Simulation summary

Experiment gives Be2C (cubic, Fm-3m) at ambient pressure a thermal conductivity of 21 W/(m K) (293 K). GGA-PBEsol gives cubic Be2C (diberyllium carbide) (Fm-3m, No. 225) (under 10 GPa) a lowest Γ-point phonon frequency excluding acoustic modes (imaginary reported as negative) of 710.9 cm⁻¹, a directionally averaged lattice thermal conductivity κL at 300 K of 143.2 W/m·K and a mean κ_lat of the monoisotopic crystal at T = 300 K of 145.6 W/m·K.
r2SCAN meta-GGA gives Ca2Ir2Si (C2/c) a mass density of 8.11 g/cm^3, an energy of cohesion of 5.42 eV per atom and a density of states at the Fermi level of 0.226 per eV per atom.
DFT-LDA gives Sn substituting for Sb in Al2AsSb (R3m) (1 in 7) a calculated energy gap between occupied and unoccupied states of 0.000 eV.
As measured, HgS (red, P3121) has a formation enthalpy of -13.9 kcal/mol (298 K). PET-OMAD-S (machine-learned potential) gives wurtzite mercury(II) sulfide a formation enthalpy of -0.19 eV per atom.